Computed values

Task: estimate the HSE06 with spin–orbit coupling result for Ag3As2K3 (R-3m).
Answer: Seebeck coefficient S_a of the undoped material at 900 K -702 μV/K and Seebeck coefficient S_c of the undoped material at 900 K 225 μV/K

Task: estimate the r2SCAN with spin–orbit coupling result for Sr2Ca2Bi2Se (I4/mmm) (remark: The undoped crystal's own electrons and holes change the coefficient by 10 μV/K or more up to 10¹⁸ per cm³ at 900 K, and the second set's often at heavier doping and lower temperature too. Those values hang on the gap, and on giving electrons and holes the same relaxation time. r2SCAN usually makes a gap too narrow. HSE06 gives these bands a gap of 0.48 eV).
Answer: Seebeck coefficient S_a of the undoped material at room temperature -590 μV/K, Seebeck coefficient S_a of the undoped material at 600 K -267 μV/K, Seebeck coefficient S_a of the undoped material at 900 K -144 μV/K and Seebeck coefficient S_c of the undoped material at 900 K 242 μV/K

Task: estimate the HSE06 with spin–orbit coupling result for S2Zr (R-3m).
Answer: intrinsic thermopower at 900 K -247 μV/K

Q: What does r2SCAN with spin–orbit coupling give for AsZn (Pbca) (remark: The undoped crystal's own electrons and holes change the coefficient by 10 μV/K or more up to 10¹⁸ per cm³ at 600 K and up to 10¹⁹ at 900 K, and the second set's often at heavier doping and lower temperature too. Those values hang on the gap, and on giving electrons and holes the same relaxation time. r2SCAN usually makes a gap too narrow. HSE06 gives these bands a gap of 0.90 eV)?
A: The intrinsic thermopower at room temperature is -277 μV/K, the intrinsic thermopower at 600 K is -167 μV/K and the intrinsic thermopower at 900 K is -125 μV/K.

Q: What does r2SCAN with spin–orbit coupling give for CoHfP (Pnma) (remark: The undoped crystal's own electrons and holes change the coefficient by 10 μV/K or more up to 10²¹ per cm³ at 300 K, up to 10²¹ at 600 K and up to 10²¹ at 900 K, and the second set's often at heavier doping and lower temperature too. Those values, of which some even have their sign reversed, hang on the overlap, and on giving electrons and holes the same relaxation time. r2SCAN can close a real gap. HSE06 gives these bands no gap)?
A: The Seebeck coefficient S_a of the undoped material at room temperature is 28 μV/K, the Seebeck coefficient S_a of the undoped material at 600 K is 30 μV/K, the Seebeck coefficient S_a of the undoped material at 900 K is 7 μV/K, the undoped b-axis Seebeck coefficient at room temperature is -24 μV/K, the undoped b-axis Seebeck coefficient at 600 K is -32 μV/K and the undoped b-axis Seebeck coefficient at 900 K is -32 μV/K.

Q: What does HSE06 with spin–orbit coupling give for AuBiNa2 (Cmcm)?
A: The Seebeck coefficient S_c of the undoped material at room temperature is 70 μV/K, the Seebeck coefficient S_c of the undoped material at 600 K is -1 μV/K and the Seebeck coefficient S_c of the undoped material at 900 K is -37 μV/K.

Q: What does r2SCAN with spin–orbit coupling give for FePtSn2Ta2 (I-42d) (remark: The undoped crystal's own electrons and holes change the coefficient by 10 μV/K or more up to 10¹⁹ per cm³ at 900 K, and the second set's often at heavier doping and lower temperature too. Those values hang on the gap, and on giving electrons and holes the same relaxation time. HSE06 gives these bands a gap of 1.33 eV)?
A: The Seebeck coefficient S_a of the undoped material at 600 K is -288 μV/K, the Seebeck coefficient S_a of the undoped material at 900 K is -126 μV/K, the Seebeck coefficient S_c of the undoped material at 600 K is -807 μV/K and the Seebeck coefficient S_c of the undoped material at 900 K is -535 μV/K.

Task: estimate the r2SCAN with spin–orbit coupling result for BaBi2Ca2 (P-3m1) (remark: The undoped crystal's own electrons and holes change the coefficient by 10 μV/K or more up to 10¹⁸ per cm³ at 900 K, and the second set's often at heavier doping and lower temperature too. Those values hang on the gap, and on giving electrons and holes the same relaxation time. r2SCAN usually makes a gap too narrow. HSE06 gives these bands a gap of 1.18 eV).
Answer: Seebeck coefficient S_a of the undoped material at 600 K -613 μV/K, Seebeck coefficient S_a of the undoped material at 900 K -450 μV/K, Seebeck coefficient S_c of the undoped material at 600 K 4 μV/K and Seebeck coefficient S_c of the undoped material at 900 K -190 μV/K

Task: estimate the HSE06 with spin–orbit coupling result for TiIrZnAl (F-43m).
Answer: intrinsic thermopower at 600 K 167 μV/K and intrinsic thermopower at 900 K 118 μV/K

Q: What does HSE06 with spin–orbit coupling give for Cu2Se3Si (Cc)?
A: The thermopower S (undoped, best-conducting direction, 900 K) is -255 μV/K, the thermoelectric power of the undoped crystal along its second-best conducting axis at 900 K is -545 μV/K and the intrinsic thermopower along the third most conductive direction at 900 K is -504 μV/K.

Task: estimate the HSE06 with spin–orbit coupling result for YGaTe3 (Ama2).
Answer: intrinsic thermopower at 600 K -136 μV/K and intrinsic thermopower at 900 K -128 μV/K

Q: What does HSE06 with spin–orbit coupling give for BaCaAg2P2 (P-3m1)?
A: The Seebeck coefficient S_a of the undoped material at room temperature is 577 μV/K, the Seebeck coefficient S_a of the undoped material at 600 K is 284 μV/K, the Seebeck coefficient S_a of the undoped material at 900 K is 189 μV/K, the Seebeck coefficient S_c of the undoped material at room temperature is -115 μV/K, the Seebeck coefficient S_c of the undoped material at 600 K is -38 μV/K and the Seebeck coefficient S_c of the undoped material at 900 K is -25 μV/K.

Q: What does r2SCAN with spin–orbit coupling give for BaSn (Cmcm) (remark: The undoped crystal's own electrons and holes change the coefficient by 10 μV/K or more up to 10²⁰ per cm³ at 300 K, up to 10²⁰ at 600 K and up to 10²¹ at 900 K, and the second set's often at heavier doping and lower temperature too. Those values, of which some even have their sign reversed, hang on the overlap, and on giving electrons and holes the same relaxation time. r2SCAN can close a real gap. HSE06 gives these bands no gap)?
A: The intrinsic thermopower at room temperature is -5 μV/K, the intrinsic thermopower at 600 K is -8 μV/K and the intrinsic thermopower at 900 K is -16 μV/K.

Q: What does r2SCAN with spin–orbit coupling give for Ba2S2Se2Ti (I4/mmm) (remark: The undoped crystal's own electrons and holes change the coefficient by 10 μV/K or more up to 10²⁰ per cm³ at 300 K, up to 10²⁰ at 600 K and up to 10²¹ at 900 K, and the second set's often at heavier doping and lower temperature too. Those values, of which some even have their sign reversed, hang on the overlap, and on giving electrons and holes the same relaxation time. r2SCAN can close a real gap. HSE06 gives these bands a gap of 0.36 eV)?
A: The Seebeck coefficient S_a of the undoped material at room temperature is -144 μV/K, the Seebeck coefficient S_a of the undoped material at 600 K is -108 μV/K, the Seebeck coefficient S_a of the undoped material at 900 K is -80 μV/K, the Seebeck coefficient S_c of the undoped material at room temperature is 226 μV/K, the Seebeck coefficient S_c of the undoped material at 600 K is 254 μV/K and the Seebeck coefficient S_c of the undoped material at 900 K is 273 μV/K.

Q: What does r2SCAN with spin–orbit coupling give for HgIn2Se4 (I-4) (remark: The undoped crystal's own electrons and holes change the coefficient by 10 μV/K or more up to 10¹⁸ per cm³ at 900 K, and the second set's often at heavier doping and lower temperature too. Those values hang on the gap, and on giving electrons and holes the same relaxation time. r2SCAN usually makes a gap too narrow. HSE06 gives these bands a gap of 1.33 eV)?
A: The Seebeck coefficient S_a of the undoped material at 600 K is -592 μV/K, the Seebeck coefficient S_a of the undoped material at 900 K is -402 μV/K, the Seebeck coefficient S_c of the undoped material at 600 K is -569 μV/K and the Seebeck coefficient S_c of the undoped material at 900 K is -365 μV/K.

Q: What does HSE06 with spin–orbit coupling give for TaS5 (P21/m)?
A: The intrinsic thermopower along the third most conductive direction at room temperature is 5 μV/K and the intrinsic thermopower along the third most conductive direction at 900 K is -10 μV/K.